{"formula": "barium gold oxide (BaAuO2)", "sg": "P4/mmm", "xc": "r2SCAN+rVV10", "unit-cell volume (4 atoms) [Å³]": 66.68}
{"formula": "Ta-Nb-Co-Al compound TaNbCo3Al3", "sg": "P4mm", "xc": "MACE-MPA-0 (machine-learned potential)", "unit-cell volume [Å³]": 111.5, "number of atoms in the cell": 8, "volume per atom [Å³]": 13.94}
{"formula": "cesium sodium samarium iodide (Cs2NaSmI6)", "sg": "Fm-3m", "xc": "r2SCAN+rVV10", "unit-cell volume [Å³]": 1815, "number of formula units Z": 4}
{"formula": "HfSi2O6", "sg": "C222", "xc": "PET-OMat-S (machine-learned potential)", "unit-cell volume (18 atoms) [Å³]": 309.9, "volume per atom [Å³]": 17.22}
{"formula": "fluorite-type PdH2", "xc": "HSE06", "unit-cell volume (12 atoms) [Å³]": 86.35}
{"formula": "NbTaO3F3", "sg": "R3m", "xc": "r2SCAN", "unit-cell volume (hexagonal axes, 24 atoms) [Å³]": 374.6}
{"formula": "Gd3O(CO3)3(OH)", "sg": "P31c", "xc": "r2SCAN", "unit-cell volume (36 atoms) [Å³]": 402.8}
{"formula": "osmium platinum phosphide (OsPtP4)", "sg": "P2_1", "xc": "r2SCAN", "unit-cell volume (12 atoms) [Å³]": 186.7, "volume per atom [Å³]": 15.56}
{"formula": "potassium lithium palladium chloride (KLiPdCl6)", "sg": "P312", "xc": "r2SCAN", "unit-cell volume (Z = 1) [Å³]": 240.7}
{"formula": "Y-Nb-V-Sn compound YNb5VSn6", "sg": "Cmm2", "xc": "PBE", "unit-cell volume [Å³]": 548.2, "number of formula units Z": 2, "volume per atom [Å³]": 21.09}
{"formula": "potassium tin oxide (K2Sn2O3)", "sg": "Pmmn", "xc": "r2SCAN+rVV10", "unit-cell volume (14 atoms) [Å³]": 285.5}
{"formula": "platinum silicide (PtSi2)", "sg": "Pnnm", "xc": "r2SCAN", "unit-cell volume [Å³]": 95.82, "number of formula units Z": 2}